First-principles data

[PET-OMAD-S (machine-learned potential)] monoclinic ordered Sn0.25Si0.25Ge0.5 in Pm, -1% axial strain in the [010] direction: E(ε) − E(0) = 0.633 meV atom⁻¹, axial stress under uniaxial loading (tensile positive) = -0.827 GPa
[r2SCAN+U] rhombohedral MgCoMn3O8 in R-3m: effective density of states in the valence band at 300 K = 2.1e+20 per cm³, energy separation to the next valence band of the same spin = 0.07 eV, magnitude of the VBM offset between spin channels = 0.18 eV
[r2SCAN+rVV10] AgYTe2(001) [P-42_1m] with a Ca2ZnN2(001) [I4/mmm] overlayer: work of separation = 0.746 J m⁻², shortest distance across the interface = 2.23 angstrom, dipole potential step across the interface = -2.45 eV
[r2SCAN+rVV10] LaAuTl2 in I4/mmm: crystallographic density Dx = 11.86 g/cm³, energy above the convex hull of competing phases = 2 meV atom⁻¹, cohesive energy per atom = 3.74 eV per atom, electronic DOS g(EF) = 0.53 per eV per atom
[r2SCAN] rhombohedral ThZnPN in R-3m: effective mass of electrons = 0.69 m₀
[r2SCAN] D03 Fe3Ni: net spin moment = 2.4 Bohr magnetons per atom
[HSE06+BSE] ferroelectric LiNbO3, +1% equibiaxial strain in (0001), other strain components zero: binding energy of the lowest zero-momentum exciton = 0.714 eV, EX (lowest bright state) = 4.530 eV, real part of the complex refractive index at 589 nm with excitonic effects = 2.355; vs experimental value: unstrained LiNbO3 (R3c): refractive index 2.3 (at 488 nm, 298 K)
[r2SCAN] monoclinic BaTiO3 in P2_1/m: Pugh's ductility index (B/G) = 2.43, longitudinal sound velocity vL = 4.63 km s⁻¹, shear wave velocity = 2.38 km s⁻¹, average sound velocity = 2.67 km s⁻¹, θD = 297 K, lower limit of lattice thermal conductivity = 0.73 W/m-K; vs experimental value: BaTiO3 (P4mm): longitudinal speed of sound 5.65 km/s (293 K, sample density 5.5 g/cm3), transverse speed of sound 3160 m/s (298 K, poled ceramic, constant D)
[B1WC] hexagonal NaNbS2 in P-6m2, -3% equibiaxial strain in (0001), other strain components zero: theoretical smallest direct gap = 2.377 eV
[r2SCAN] orthorhombic ordered Mg0.4Cd0.6Se0.4Te0.6 in Imm2, P = 4 GPa: lowest q = 0 optical phonon frequency ν_opt (minus sign if imaginary) = 24.21 cm⁻¹, average ε∞ = 5.995, direction-averaged n(0) = 2.449
[r2SCAN with HSE06 band edges] rhombohedral RbYO2 in R-3m, Cr_{Y}: (0/-) acceptor level above the valence band = 4.28 eV, (0/-) acceptor level below the conduction band = 0.88 eV
[HSE06 + spin-orbit coupling] trigonal Bi4SnS7 in P-3m1: Sa (undoped, 300 K) = -580 μV/K, Sa (undoped, 600 K) = -298 μV/K, Sa (undoped, 900 K) = -210 μV/K